First-principles data

Calculations on MoN2Br2 (space group No. 12) with r2SCAN meta-GGA yield a total magnetic moment per formula unit of 0.00 μB.
With r2SCAN meta-GGA, we obtain for Cs4Na12Ba (space group No. 187) a total magnetic moment per formula unit of 1.25 μB.
Calculations on LaInO3 (space group No. 161) with HSE06 hybrid DFT yield a total magnetic moment per formula unit of 0.00 μB.
With r2SCAN meta-GGA, we obtain for Mn5Ge3 (space group No. 193) a total magnetic moment per formula unit of 15.35 μB.
Calculations on ZnSbO2Br (space group No. 63) with r2SCAN+D4 yield a total magnetic moment per formula unit of 0.00 μB.
Calculations on Ti2Si2O7 (space group No. 12) with DFT (PBEsol) (remark: other calculations of this phase find no net moment) yield a total magnetic moment per formula unit of 1.98 μB.
With DFT (PBE), we obtain for Cs5AuTe2 (space group P63/mmc) a total magnetic moment per formula unit of 0.00 μB.
With rSCAN, we obtain for TiMnPtTl (space group No. 216) (remark: doubtful; another spin order may be lower) a total magnetic moment per formula unit of 2.76 μB.
Calculations on SrGd3Ti4O12 (space group No. 6) with r2SCAN meta-GGA yield a total magnetic moment per formula unit of 18.0 μB.
With r2SCAN+U, we obtain for Zn2W3O8 (space group No. 160) a total magnetic moment per formula unit of 0.00 μB.
Calculations on Ba2SbVO6 (space group No. 6) with LDA+U (remark: another spin order may be lower) yield a total magnetic moment per formula unit of 0.75 μB.
Calculations on Pb2(CO3)F2 (space group No. 5) with r2SCAN+rVV10 yield a total magnetic moment per formula unit of 0.00 μB.
Calculations on lithium niobite (LiNbO2) with r2SCAN meta-GGA yield a total magnetic moment per formula unit of 0.00 μB.
Calculations on Co2CrS4 (space group No. 111) with DFT-LDA yield a total magnetic moment per formula unit of 0.00 μB.
With r2SCAN meta-GGA, we obtain for Hf7Co6Cu2Sb8 (space group No. 44) a total magnetic moment per formula unit of 0.00 μB.
With r2SCAN+rVV10, we obtain for CsAgTe2 (space group No. 12) a total magnetic moment per formula unit of 0.00 μB.
With DFT (PBE), we obtain for inverse Heusler Fe2CoGa a total magnetic moment per formula unit of 5.33 μB.
With r2SCAN meta-GGA, we obtain for KNaAu2H6 (space group I-4m2) a total magnetic moment per formula unit of 0.00 μB.
With r2SCAN meta-GGA, we obtain for ReGaSi (space group I4mm) a total magnetic moment per formula unit of 0.00 μB.
With r2SCAN meta-GGA, we obtain for Cu2In2Se3S (space group No. 5) a total magnetic moment per formula unit of 0.00 μB.
Calculations on Hf2Ir2Co2InSn (space group No. 115) with PBEsol+SOC (remark: another spin order may be lower) yield a total magnetic moment per formula unit of 2.94 μB.
Calculations on TaVS5 (space group No. 38) with vdW-DF-cx (remark: another spin order may be lower) yield a total magnetic moment per formula unit of 0.53 μB.
With r2SCAN meta-GGA, we obtain for BeVO2(AsO4) (space group No. 43) a total magnetic moment per formula unit of 0.00 μB.
Calculations on MnSnS3 (space group No. 11) with r2SCAN+rVV10 (remark: another spin order may be lower) yield a total magnetic moment per formula unit of 4.58 μB.